{"compound": "tetragonal Y2Mo3O12", "space_group": "P-421m, tetragonal", "method": "r²SCAN", "remark": "signs depend on the cell's orientation", "e14 component of the piezoelectric stress tensor [C m⁻²]": 0.16, "e36 component of the piezoelectric stress tensor [C m⁻²]": 0.01}
{"compound": "tetragonal Zn2SiTe4", "space_group": "I-42m, tetragonal", "method": "r²SCAN+rVV10 and r²SCAN", "remark": "signs depend on the cell's orientation", "e14 component of the piezoelectric stress tensor [C m⁻²]": -0.05, "e36 component of the piezoelectric stress tensor [C m⁻²]": -0.07}
{"compound": "monoclinic In2AlAsSe3", "space_group": "Cm, monoclinic", "method": "r²SCAN+rVV10 and r²SCAN", "remark": "signs depend on the cell's orientation", "e31 component of the piezoelectric stress tensor [C m⁻²]": -0.18, "e32 component of the piezoelectric stress tensor [C m⁻²]": -0.04, "e33 component of the piezoelectric stress tensor [C m⁻²]": -0.17, "e35 component of the piezoelectric stress tensor [C m⁻²]": 0.12}
{"compound": "triclinic BaAg2SiTeSe3", "space_group": "P1, triclinic", "method": "r²SCAN+rVV10 and r²SCAN", "remark": "signs depend on the cell's orientation", "e31 component of the piezoelectric stress tensor [C m⁻²]": -0.18, "e32 component of the piezoelectric stress tensor [C m⁻²]": 0.00, "e33 component of the piezoelectric stress tensor [C m⁻²]": -0.01, "e34 component of the piezoelectric stress tensor [C m⁻²]": 0.00, "e35 component of the piezoelectric stress tensor [C m⁻²]": -0.03, "e36 component of the piezoelectric stress tensor [C m⁻²]": -0.15}
{"compound": "tetragonal MgZnGeO4", "space_group": "P4122, tetragonal", "method": "r²SCAN", "remark": "signs depend on the cell's orientation", "e14 component of the piezoelectric stress tensor [C m⁻²]": -0.03}
{"compound": "cubic Ag3Sn2Si3P6", "space_group": "I-43m, cubic", "method": "r²SCAN", "remark": "signs depend on the cell's orientation", "e14 component of the piezoelectric stress tensor [C m⁻²]": 0.06}
{"compound": "Ba3SrMg2Te2O12", "space_group": "R3m", "method": "r²SCAN", "remark": "signs depend on the cell's orientation", "e15 component of the piezoelectric stress tensor [C m⁻²]": 0.08, "e22 component of the piezoelectric stress tensor [C m⁻²]": 0.14, "e31 component of the piezoelectric stress tensor [C m⁻²]": 0.09, "e33 component of the piezoelectric stress tensor [C m⁻²]": -0.12}
{"compound": "orthorhombic SrAl2SiO3N2", "space_group": "P212121, orthorhombic", "method": "r²SCAN", "remark": "signs depend on the cell's orientation", "e14 component of the piezoelectric stress tensor [C m⁻²]": 0.24, "e25 component of the piezoelectric stress tensor [C m⁻²]": 0.25, "e36 component of the piezoelectric stress tensor [C m⁻²]": -0.02}